Simulation summary

beta-PtO2 [Pnnm], (110) surface, 12.7 Å film | r2SCAN meta-GGA | specific surface energy 1.48 J m⁻²
Ba2CdAsBi [Cmc21], (110) surface, 9.1 Å film | HISS (remark: doubtful: it includes the strain energy of another functional's geometry) | specific surface energy 0.62 J m⁻²
(0 0 1)-oriented C1 N4 V2 surface [C2/m] | r2SCAN meta-GGA | specific surface energy 0.32 J m⁻²
La6Ir2Te3Se [C2/m], (001) surface, ending in half a plane of Se over La | r²SCAN+rVV10 | specific surface energy 0.98 J m⁻²